Computed values

With optB88-vdW, we obtain for orthorhombic Mn4V3W (space group Pmmm, No. 47) a mean density of states in a window of roughly ±0.4 eV centred on EF of 0.791 states/eV per atom.

Calculations on tetragonal AlInTe4Zn (space group I-4, No. 82) with r2SCAN+rVV10 yield a square root of the per-axis mean-square displacement (MSD) of Zn at 0 K of 0.051 Å, a square root of the per-axis mean-square displacement (MSD) of In at 0 K of 0.043 Å, a square root of the per-axis mean-square displacement (MSD) of Al at 0 K of 0.055 Å and a square root of the per-axis mean-square displacement (MSD) of Te at 0 K of 0.042 Å.

With HSE, we obtain for tetragonal CsCuK4O2Se (space group P4/mmm, No. 123) (+1.5% [001] uniaxial strain) a calculated direct gap Eg,dir of 2.559 eV.

Calculations on hexagonal ClLa5Sn3 (space group P63/mcm, No. 193) with r2SCAN+SOC yield a mean density of states in a window of roughly ±0.4 eV centred on EF of 0.745 states/eV per atom.

With r²SCAN, we obtain for monoclinic Li2NaO6Rh3 (space group C2/m, No. 12) a mean atomic volume of 9.9 A^3/atom.

Calculations on hexagonal VP(10-10) deposited on NaCl-type ErAs(100) with r2SCAN+rVV10 yield a W_sep of 1.04 J m⁻², a shortest interfacial contact distance of 2.33 Å and a contact potential difference Φ(film) − Φ(substrate) of 0.74 eV.

With GGA-PBEsol, we obtain for a tetragonal Fe2PtTa(100) slab (space group I-4m2, No. 119) (5.6 Å thin film) a mean nearest-neighbour distance of 2.581 Å, a film thickness measured between the outermost atomic centers of 3.703 Å and a closest atom–atom distance of 2.524 Å.

Calculations on rhombohedral CdS3Te2Zn4 (space group R3m, No. 160) (under 4 GPa pressure) with Stillinger-Weber (force field) yield a lowest zone-center optical phonon frequency (negative if imaginary) of 43.84 1/cm.

Calculations on monoclinic HoMo2O9Sb (space group C2/c, No. 15) with r²SCAN yield a number of electrons in occupied 5d states per Ho atom of 1.1, a Ho 5d-band center vs. VBM (occupied states) of -3.48 eV, a number of electrons in occupied 4d states per Mo atom of 3.4, a Mo 4d-band center vs. VBM (occupied states) of -4.28 eV, a number of electrons in occupied 5s states per Sb atom of 1.5 and a Sb 5s-band center vs. VBM (occupied states) of -5.59 eV.

With HSE06 fit to orders, Monte Carlo, we obtain for orthorhombic Cr2GeTe6Zr (space group Fdd2, No. 43) (transition: Curie) a Curie temperature from HSE06 energy mapping of 145 K.

Calculations on Ba3Zn2Bi4 (space group C2/m) with r2SCAN+rVV10 yield a CIELAB lightness L* of 73, a CIE 1976 a* coordinate of 2, a b* of -1 and a metric chroma C*ab of 2.

With r2SCAN+U, we obtain for triclinic CrF6Pd (space group P-1, No. 2) a CBM effective mass of 38.00 m0.

With r2SCAN+D3(BJ), we obtain for trigonal BiGeInS (space group P3m1, No. 156) a mean atomic volume of 28.9 A^3/atom.

With r²SCAN, we obtain for monoclinic O6SeSm2 (space group P21/c, No. 14) an electron mass parallel to the b-axis of 0.71 m0, an electron effective mass at 9° from the c axis of 1.1 m0 and a mn* at 9° to the bc-plane normal of 2.0 m0.

With r2SCAN with HSE06 band edges, we obtain for the ScCu–InGaAs2(110) interface (remark: this method failed its lab check) an electron injection barrier of -0.16 eV and a hole injection barrier of 0.67 eV.

Calculations on tetragonal CMnRu2Sc (space group P4/mmm, No. 123) with r²SCAN yield a stiffness coefficient c11 of 394 GPa, a stiffness coefficient c12 of 145 GPa, a stiffness coefficient c13 of 96.6 GPa, a stiffness coefficient c33 of 390 GPa, a stiffness coefficient c44 of 68.4 GPa and a stiffness coefficient c66 of 143 GPa.

With r²SCAN, we obtain for triclinic GeNa4O4 (space group P-1, No. 2) (temperature: 300 K) a percentage ratio of third-order to harmonic forces under classical thermal sampling of 19, a percent of heat-carrying phonon scattering due to four-phonon processes of 8 and a coherence contribution to lattice thermal conductivity in percent of 16.

Calculations on orthorhombic HgS3Te2Zn4 (space group Imm2, No. 44) with GGA-PBEsol yield a mean atomic volume of 23.6 A^3/atom.

Calculations on tetragonal CaIr4P3 (space group P4/mmm, No. 123) with r²SCAN yield a CIELAB lightness L* of 77, a CIE 1976 a* coordinate of 1, a b* of -1 and a metric chroma C*ab of 1.

With v2-sregTM, we obtain for rhombohedral AsIn5PSb3 (space group R3m, No. 160) a mean density of states in a window of roughly ±0.2 eV centred on EF of 0.042 states/eV per atom.

Calculations on amorphous Ga0.59Sn0.41O1.705 with r2SCAN+rVV10 (remark: a learned potential made the glass) yield a harmonic heat capacity at 500 K of 0.511 J/g·K and a harmonic heat capacity at 600 K of 0.529 J/g·K.

With GGA-PBEsol, we obtain for Ca2ZrSnN4 (space group P2/m) (at 4 GPa) (remark: without LO-TO splitting) a highest-frequency Γ mode without LO–TO splitting of 623 1/cm.

With PBEsol+SOC, we obtain for MgCdCo2O4 (space group Cmmm) a mean density of states in a window of roughly ±0.2 eV centred on EF of 1.039 states/eV per atom, a max. atomic spin moment ms of 2.539 μB and a magnitude of the largest atomic orbital magnetic moment of 0.164 μB.

With r2SCAN+rVV10, we obtain for monoclinic As3PSn2Zn2 (space group C2, No. 5) a calculated direct gap Eg,dir with spin-orbit coupling included of 0.51 eV.